First-principles data

| crystal | space group | functional | remark | result |
|---|---|---|---|---|
| In3GaTeSe2S | Pm | PBEsol | doubtful: it relaxed to a cell whose proportions differ from the given one's by over 8% | cell volume V 202.9 Å³; number of formula units Z 1; volume per atom 25.36 Å³ |
| AgNO3 | R-3c | PBEsol | - | unit cell volume (hexagonal axes, 30 atoms) 381.2 Å³ |
| Y3Fe5O12 | Ia-3d | r2SCAN | - | conventional cell volume (Z = 8) 1885 Å³ |
| WS2 | P63/mmc | PET-OMAD-S+D3(BJ) (machine-learned potential) | - | unit cell volume 99.17 Å³; number of atoms in the cell 6 |
| paraelectric LiNbO3 | - | r2SCAN | - | volume of the unit cell (hexagonal axes) 318.6 Å³; number of atoms in the cell 30 |
| Ti2CN | P4/mmm | PET-OMat-S (machine-learned potential) | - | unit cell volume 39.52 Å³; number of atoms in the cell 4 |
| Pb2FeTaO6 | P4/mmm | PET-OMat-S (machine-learned potential) | not the ground state | cell volume V 132.1 Å³; number of atoms in the cell 10 |
| CuMnWO6 | P-421m | r2SCAN | - | volume of the unit cell (18 atoms) 184.7 Å³ |
| Li3(N3)Br2 | C2/m | r2SCAN | - | cell volume V (16 atoms) 255.7 Å³; volume per atom 15.98 Å³ |
| RbAgHfF6 | P312 | optB88-vdW | - | conventional cell volume (9 atoms) 174.3 Å³ |
| BiO2 | P4/m | r2SCAN+rVV10 | - | conventional cell volume 465.1 Å³; number of atoms in the cell 24 |
| NaY2RuIrH12 | R3m | r2SCAN | - | unit-cell volume (hexagonal axes) 499.8 Å³; number of formula units Z 3; volume per atom 9.800 Å³ |
| Cs4Fe3I5O24 | P2/m | r2SCAN+U | - | unit-cell volume 537.1 Å³; number of atoms in the cell 36 |
| C13H11FeNO | P-1 | r2SCAN+rVV10 | - | unit cell volume (Z = 2) 499.0 Å³ |
| Ba3ZrSn2O9 | P4/mmm | vdW-DF-cx | - | unit cell volume (Z = 1) 218.4 Å³; volume per atom 14.56 Å³ |
| AlB2-type YB2 | - | PBEsol | - | volume of the conventional unit cell 35.48 Å³; number of atoms in the cell 3 |
| Sc3As2S | C2/m | PET-MAD-S 1.6 (machine-learned potential) | - | cell volume V (12 atoms) 235.4 Å³; volume per atom 19.61 Å³ |
| Ce3Pb5Sn2 | Cmmm | r2SCAN | - | cell volume V 588.2 Å³; number of atoms in the cell 20 |
| Na2NiP2O7 | C2/c | PBE+U | - | cell volume 644.6 Å³; number of formula units Z 4 |
| Mg5Au3Zn | P63/mcm | r2SCAN | - | cell volume 324.2 Å³; number of atoms in the cell 18; volume per atom 18.01 Å³ |
| GaAl4As4Sb | R3m | MACE-MPA-0 (machine-learned potential) | - | cell volume V (hexagonal axes) 732.9 Å³; number of formula units Z 3; volume per atom 24.43 Å³ |
| Ca2MnN2 | C2/m | SOGGA | not the ground state | volume of the unit cell 295.3 Å³; number of formula units Z 4; volume per atom 14.76 Å³ |
| GdAuF6 | R-3 | SevenNet-l3i5 (machine-learned potential) | doubtful: it relaxed to a cell whose proportions differ from the given one's by over 8% | unit cell volume (hexagonal axes) 396.0 Å³; number of atoms in the cell 24 |
| TiCo4Al3 | P4/mmm | PBEsol | - | cell volume V (8 atoms) 92.71 Å³ |